First-principles data

crystal  symmetry  case  functional  remark  result
orthorhombic SrAsF  #63  -  PBEsol+D3(BJ)  doubtful: the k-mesh, or the interpolation on it, may be too coarse  density of states within about 0.2 eV of the Fermi level 0.136 states/eV per atom
rhombohedral GaRhSr₂  #160  -  DFT-HSE06  -  density of states within about 0.2 eV of the Fermi level 0.549 states/eV per atom
tetragonal InSc₂YN  #123  uniaxial [110] strain of +1.5%, laterally clamped  DFT (LDA)  -  density of states within about 0.2 eV of the Fermi level 0.443 states/eV per atom; energy relative to the unstrained cell 2.991 meV/atom; uniaxial stress, positive in tension 3.546 GPa
cubic InPdRhY  #216  -  DFT (LDA)  -  density of states within about 0.2 eV of the Fermi level 0.663 states/eV per atom; mean Fermi velocity 4.836 10⁵ m/s
cubic WVNbTi  #216  P = 6 GPa  DFT-PBEsol  -  density of states within about 0.2 eV of the Fermi level 1.565 states/eV per atom; mean Fermi velocity 4.050 10⁵ m/s
tetragonal Ni₈Zr  #139  fixed ZrIr₈ cell  DFT-r2SCAN  -  density of states within about 0.2 eV of the Fermi level 1.189 states/eV per atom; spin polarisation near the Fermi level -73.17 %; largest spin moment on one atom 0.644 μB
hexagonal InCuHf  #186  -  DFT-PBEsol  -  density of states within about 0.2 eV of the Fermi level 0.270 states/eV per atom
orthorhombic NbHf₃C₄  #65  -  DFT-r2SCAN  -  density of states within about 0.2 eV of the Fermi level 0.193 states/eV per atom
trigonal MoVZr  #156  fixed ZrNbMo cell  DFT (LDA)  -  density of states within about 0.2 eV of the Fermi level 1.321 states/eV per atom; mean Fermi velocity 2.739 10⁵ m/s
tetragonal Zr₂Si  #140  +1.5% [001] uniaxial strain  HSE12s  -  density of states within about 0.2 eV of the Fermi level 0.332 states/eV per atom
tetragonal WU₂  #139  -  DFT (LDA)  -  density of states within about 0.2 eV of the Fermi level 2.293 states/eV per atom; mean Fermi velocity 2.207 10⁵ m/s
rhombohedral In₂Al₂AsBi₃  #160  fixed In₂Al₂AsSb₃ cell  DFT-r2SCAN  -  density of states within about 0.2 eV of the Fermi level 0.034 states/eV per atom
Si4CGe3  P3m1  -  HISS  -  density of states within about 0.2 eV of the Fermi level 0.042 states/eV per atom
(010)-oriented monoclinic Sc₆AsS₅ surface  #12  5.5-Å-thick slab  DFT-PBEsol  -  density of states within about 0.2 eV of the Fermi level 0.451 states/eV per atom
tetragonal AlNb₂  #139  -  r²SCAN-L  -  density of states within about 0.2 eV of the Fermi level 1.065 states/eV per atom; mean Fermi velocity 2.705 10⁵ m/s
hexagonal RuNbSi  #187  -  WC  -  density of states within about 0.2 eV of the Fermi level 0.521 states/eV per atom; mean Fermi velocity 5.403 10⁵ m/s
Ba2PtNiS6  Fm-3m  -  TM  -  density of states within about 0.2 eV of the Fermi level 1.057 states/eV per atom
tetragonal Ta₂Si  #140  +3% isotropic strain within the (001) plane  DFT-HSE06  -  density of states within about 0.2 eV of the Fermi level 0.360 states/eV per atom; energy relative to the unstrained cell 35.46 meV/atom; mean in-plane stress, positive in tension 12.02 GPa
cubic Ag₆IrSc  #225  fixed ScIrRh₆ cell  WC  doubtful  density of states within about 0.2 eV of the Fermi level 0.506 states/eV per atom
monoclinic Zn₆AgCuMg  #8  +1.5% isotropic strain within the (010) plane  DFT-PBEsol  -  density of states within about 0.2 eV of the Fermi level 0.275 states/eV per atom; mean in-plane stress, positive in tension 1.191 GPa
B2 GaCo  -  P = 5 GPa  r²SCAN+SOC  -  density of states within about 0.2 eV of the Fermi level 0.591 states/eV per atom; mean Fermi velocity 2.724 10⁵ m/s
AlB2-type ZrB₂  -  -  HSE12+SOC  -  density of states within about 0.2 eV of the Fermi level 0.077 states/eV per atom
L12 TiPt3  Pm-3m  -  DFT-r2SCAN  doubtful  density of states within about 0.2 eV of the Fermi level 0.385 states/eV per atom
tetragonal AlCoIrMn  #129  +2.4% [001] uniaxial strain  DFT-HSE06  -  density of states within about 0.2 eV of the Fermi level 0.418 states/eV per atom; spin polarisation near the Fermi level -24.93 %; largest spin moment on one atom 3.811 μB